First-principles data

r²SCAN gives Sc₃AgS (Pnma) a λ⟨ω²⟩ (r2SCAN) of 133 meV² and an Allen-Dynes logarithmic average frequency ωln calculated with the r2SCAN functional of 15.4 meV.